DFT results

With r2SCAN, we obtain for Ba2Pd6AgGe (C2/m) a Ba 5d partial density of states at the Fermi level per eV per Ba atom of 0.22, a Pd 4d partial density of states at the Fermi level per eV per Pd atom of 0.19, an Ag 4d partial density of states at the Fermi level per eV per Ag atom of 0.042, a Ge 4s partial density of states at the Fermi level per eV per Ge atom of 0.041 and a Ge 4p partial density of states at the Fermi level per eV per Ge atom of 0.62.
With r2SCAN, we obtain for Cu5Te2Se2 (C2/m) a Cu 3d partial density of states at the Fermi level per eV per Cu atom of 0.39, a Te 5s partial density of states at the Fermi level per eV per Te atom of 0.008, a Te 5p partial density of states at the Fermi level per eV per Te atom of 0.87 and a Se 4p partial density of states at the Fermi level per eV per Se atom of 0.89.
Calculations on Y3ZrSb5 (P63/mcm) with r2SCAN+rVV10 yield an Y 4d partial density of states at the Fermi level per eV per Y atom of 0.30, a Zr 4d partial density of states at the Fermi level per eV per Zr atom of 0.48, a Sb 5s partial density of states at the Fermi level per eV per Sb atom of 0.011 and a Sb 5p partial density of states at the Fermi level per eV per Sb atom of 0.39.
Calculations on LaPd4In2Al (R-3m) with r2SCAN yield a La 5d partial density of states at the Fermi level per eV per La atom of 0.92, a La 4f partial density of states at the Fermi level per eV per La atom of 0.079, a Pd 4d partial density of states at the Fermi level per eV per Pd atom of 0.22, an In 5s partial density of states at the Fermi level per eV per In atom of 0.070, an In 5p partial density of states at the Fermi level per eV per In atom of 0.51 and an Al 3p partial density of states at the Fermi level per eV per Al atom of 0.30.
With r2SCAN, we obtain for Gd2HfN3 (P-3m1) a Gd 5d partial density of states at the Fermi level per eV per Gd atom of 0.25, a Gd 4f partial density of states at the Fermi level per eV per Gd atom of 0.034, a Hf 5d partial density of states at the Fermi level per eV per Hf atom of 0.30 and a N 2p partial density of states at the Fermi level per eV per N atom of 0.058.
Calculations on La3NiIr (C2/m) with r2SCAN yield a La 5d partial density of states at the Fermi level per eV per La atom of 0.77, a La 4f partial density of states at the Fermi level per eV per La atom of 0.076, a Ni 3d partial density of states at the Fermi level per eV per Ni atom of 0.20 and an Ir 5d partial density of states at the Fermi level per eV per Ir atom of 0.14.
With r2SCAN, we obtain for Y2Ir4ZnGa3 (P-4m2) an Y 4d partial density of states at the Fermi level per eV per Y atom of 0.47, an Ir 5d partial density of states at the Fermi level per eV per Ir atom of 0.35, a Zn 3d partial density of states at the Fermi level per eV per Zn atom of 0.014, a Ga 4s partial density of states at the Fermi level per eV per Ga atom of 0.054 and a Ga 4p partial density of states at the Fermi level per eV per Ga atom of 0.32.
Calculations on SrNi2Sb2 (P4/nmm) with r2SCAN yield a Sr 4d partial density of states at the Fermi level per eV per Sr atom of 0.38, a Ni 3d partial density of states at the Fermi level per eV per Ni atom of 0.73, a Sb 5s partial density of states at the Fermi level per eV per Sb atom of 0.063 and a Sb 5p partial density of states at the Fermi level per eV per Sb atom of 0.42.
With r2SCAN, we obtain for CaIn2GaSn (Cmcm) a Sn 5p partial density of states at the Fermi level per eV per Sn atom of 0.38.
Calculations on La3MnN5 (I4/mcm) with r2SCAN yield a La 5d partial density of states at the Fermi level per eV per La atom of 0.11, a La 4f partial density of states at the Fermi level per eV per La atom of 0.039, a Mn 3d partial density of states at the Fermi level per eV per Mn atom of 1.19 and a N 2p partial density of states at the Fermi level per eV per N atom of 0.29.
With r2SCAN, we obtain for ScZrPd (Cmcm) a Sc 3d partial density of states at the Fermi level per eV per Sc atom of 0.58, a Zr 4d partial density of states at the Fermi level per eV per Zr atom of 1.11 and a Pd 4d partial density of states at the Fermi level per eV per Pd atom of 0.14.
Calculations on AgAu2 (P-3m1) with r2SCAN yield an Ag 4d partial density of states at the Fermi level per eV per Ag atom of 0.045 and an Au 5d partial density of states at the Fermi level per eV per Au atom of 0.072.
With r2SCAN, we obtain for HfTi3Bi2As2 (P3m1) a Hf 5d partial density of states at the Fermi level per eV per Hf atom of 0.46, a Ti 3d partial density of states at the Fermi level per eV per Ti atom of 0.72, a Bi 6s partial density of states at the Fermi level per eV per Bi atom of 0.006, a Bi 6p partial density of states at the Fermi level per eV per Bi atom of 0.048, an As 4s partial density of states at the Fermi level per eV per As atom of 0.001 and an As 4p partial density of states at the Fermi level per eV per As atom of 0.022.
Calculations on MoSn2 (P6222) with r2SCAN yield a Mo 4d partial density of states at the Fermi level per eV per Mo atom of 0.74, a Sn 5s partial density of states at the Fermi level per eV per Sn atom of 0.020 and a Sn 5p partial density of states at the Fermi level per eV per Sn atom of 0.18.
Calculations on La4Bi2SbAs (P2/m) with r2SCAN+rVV10 yield an As 4s partial density of states at the Fermi level per eV per As atom of 0.00 and an As 4p partial density of states at the Fermi level per eV per As atom of 0.039.
Calculations on Mg2Ga6Sn (Imm2) with r2SCAN yield a Ga 4s partial density of states at the Fermi level per eV per Ga atom of 0.062, a Ga 4p partial density of states at the Fermi level per eV per Ga atom of 0.31, a Sn 5s partial density of states at the Fermi level per eV per Sn atom of 0.11 and a Sn 5p partial density of states at the Fermi level per eV per Sn atom of 0.36.